According to r2SCAN, trigonal SrBi₂S₆ (P3̄1m, No. 162) has a cell volume V (Z = 1) of 253.5 Å³ and a volume per atom of 28.17 Å³.
According to BEEF-vdW, monoclinic In₃GaPAs₃ (Cm, No. 8) has a volume of the unit cell of 444.4 Å³, a number of formula units Z of 2 and a volume per atom of 27.77 Å³.
According to OFR2, trigonal La₅YO₉ (P31m, No. 157) has a volume of the unit cell (15 atoms) of 232.9 Å³.
At the PET-OMat-S+D3(BJ) (machine-learned potential) level, rhombohedral Cu₃NbSe₃Te (R3m, No. 160) shows a cell volume V (hexagonal axes) of 530.3 Å³ and a number of formula units Z of 3.
At the rigid-ion Morse (force field) level, cubic tin(IV) oxide (Pa3̄, No. 205) shows a cell volume of 133.3 Å³ and a number of atoms in the cell of 12.
At the r²SCAN+rVV10 level, rhombohedral Sr₂CuO₂Cl (R3̄m, No. 166) shows a unit-cell volume (hexagonal axes) of 376.9 Å³ and a number of formula units Z of 3.
At the PBEsol level, orthorhombic Hf₃Se (Cmcm, No. 63) shows a unit cell volume of 311.3 Å³ and a number of formula units Z of 4.
According to rev-vdW-DF2, tetragonal Ti₂NbB₂ (P4/mbm, No. 127) has a conventional cell volume (Z = 2) of 119.8 Å³.
At the r²SCAN+rVV10 level, C9H7NO4Zn (C2/c) shows a unit-cell volume of 785.0 Å³ and a number of atoms in the cell of 88.
At the PET-OMat-S (machine-learned potential) level, O3-NaRhO₂ shows a volume of the unit cell (hexagonal axes, 12 atoms) of 133.5 Å³.
At the r2SCAN level, BaMo2O7 (P21/c) shows a cell volume of 590.4 Å³, a number of atoms in the cell of 40 and a volume per atom of 14.76 Å³.
At the r2SCAN level, orthorhombic RuTa₄Te₄ (Ibam, No. 72) shows a cell volume of 1034 Å³, a number of formula units Z of 4 and a volume per atom of 28.72 Å³.